DFT results

PbTiO₃/PbHf₀.₂₅Ti₀.₇₅O₃ heterostructure, strained to PbTiO₃ (001) by a dielectric-dependent hybrid with spin–orbit coupling (remark: this method failed a lab check: barrier for electrons) -> electron barrier from the first layer into the second 0.026 eV
Zn₀.₄₃₇₅Cd₀.₅₆₂₅Se/Hg₀.₁₈₇₅Cd₀.₅Mg₀.₃₁₂₅S heterostructure, strained to Zn₀.₆₂₅Cd₀.₃₇₅Se (001) by HSE06 with spin–orbit coupling -> electron barrier from the first layer into the second -0.0612 eV, hole barrier from the first layer into the second 0.690 eV, theoretical first layer's gap 1.67 eV, theoretical second layer's gap 2.30 eV
InAs₀.₁₈₇₅P₀.₆₈₇₅Sb₀.₁₂₅/In₀.₅Ga₀.₅Sb heterostructure, strained to GaSb (001) by HSE06 with spin–orbit coupling -> electron barrier from the first layer into the second 0.485 eV, hole barrier from the first layer into the second -0.756 eV, theoretical first layer's gap 0.600 eV, theoretical second layer's gap 0.328 eV
AlAs0.25P0.75/AlP on AlP(001) by HSE06 with spin–orbit coupling -> electron barrier from the first layer into the second -0.0135 eV, hole barrier from the first layer into the second 0.235 eV, theoretical first layer's gap 2.03 eV, theoretical second layer's gap 2.25 eV
InAs/Al₀.₂₅Ga₀.₇₅Sb heterostructure, strained to In₀.₁₂₅Ga₀.₈₇₅Sb (001) by HSE06 with spin–orbit coupling -> electron barrier from the first layer into the second 1.036 eV, hole barrier from the first layer into the second -0.428 eV, theoretical first layer's gap 0.182 eV, theoretical second layer's gap 0.791 eV
GaAs₀.₈₁₂₅P₀.₁₈₇₅/GaAs₀.₉₃₇₅P₀.₀₆₂₅ heterostructure, strained to GaAs (001) by HSE06 with spin–orbit coupling -> electron barrier from the first layer into the second -0.067 eV, hole barrier from the first layer into the second -0.038 eV, theoretical first layer's gap 1.459 eV, theoretical second layer's gap 1.354 eV
Al0.5625Ga0.4375As0.6875Sb0.3125/In0.8125Ga0.1875P on InP(001) by HSE06 with spin–orbit coupling -> electron barrier from the first layer into the second -0.514 eV, hole barrier from the first layer into the second 0.470 eV, theoretical first layer's gap 1.413 eV, theoretical second layer's gap 1.368 eV
PbSn₀.₅Ti₀.₅O₃/La₀.₅Bi₀.₅ScO₃ heterostructure, strained to KSbO₃ (001) by a dielectric-dependent hybrid with spin–orbit coupling (remark: this method failed a lab check: barrier for electrons) -> electron barrier from the first layer into the second 0.636 eV
GaAs/AlAs heterostructure, strained to In₀.₄₃₇₅Ga₀.₅₆₂₅As (001) by HSE06 with spin–orbit coupling -> electron barrier from the first layer into the second 0.312 eV, hole barrier from the first layer into the second 0.590 eV, theoretical first layer's gap 0.806 eV, theoretical second layer's gap 1.71 eV; vs expt.: the interface of GaAs with AlAs: conduction band offset 0.29 eV (AlAs's edge is the higher, 300 K), valence band offset 0.55 eV (GaAs's edge is the higher)
LaAl₀.₇₅Y₀.₂₅O₃/YGa₀.₅In₀.₅O₃ heterostructure, strained to YGa₀.₅In₀.₅O₃ (001) by a dielectric-dependent hybrid with spin–orbit coupling (remark: this method failed a lab check: barrier for electrons) -> electron barrier from the first layer into the second -0.875 eV
AlAs/ZnSe heterostructure, strained to AlAs (110) by HSE06 with spin–orbit coupling (remark: this method failed a lab check: barrier for electrons) -> electron barrier from the first layer into the second -0.208 eV
In₀.₅Ga₀.₅As/Al₀.₅Ga₀.₅As heterostructure, strained to In₀.₂₅Al₀.₇₅As (001) by HSE06 with spin–orbit coupling -> electron barrier from the first layer into the second 0.711 eV, hole barrier from the first layer into the second 0.292 eV, theoretical first layer's gap 0.727 eV, theoretical second layer's gap 1.73 eV
β-Al₀.₅In₀.₂₅Ga₁.₂₅O₃/β-Al₁.₅In₀.₂₅Ga₀.₂₅O₃ heterostructure, strained to β-Ga₂O₃ (001) by a dielectric-dependent hybrid with spin–orbit coupling -> electron barrier from the first layer into the second 0.669 eV, theoretical first layer's gap 5.16 eV, theoretical second layer's gap 6.21 eV
β-Al₀.₂₅In₀.₂₅Ga₁.₅O₃/β-Al₁.₂₅Ga₀.₇₅O₃ heterostructure, strained to β-Al₀.₂₅Ga₁.₇₅O₃ (001) by a dielectric-dependent hybrid with spin–orbit coupling -> electron barrier from the first layer into the second 1.090 eV, theoretical first layer's gap 5.082 eV, theoretical second layer's gap 6.407 eV
BiAl0.5Lu0.5O3/KNbO3 on K0.5Na0.5SbO3(001) by a dielectric-dependent hybrid with spin–orbit coupling (remark: this method failed a lab check: barrier for electrons) -> electron barrier from the first layer into the second -0.852 eV
AlAs₀.₃₁₂₅P₀.₆₈₇₅/AlP heterostructure, strained to AlAs₀.₁₂₅P₀.₈₇₅ (110) by HSE06 with spin–orbit coupling -> electron barrier from the first layer into the second -0.0464 eV, hole barrier from the first layer into the second 0.252 eV, theoretical first layer's gap 2.02 eV, theoretical second layer's gap 2.23 eV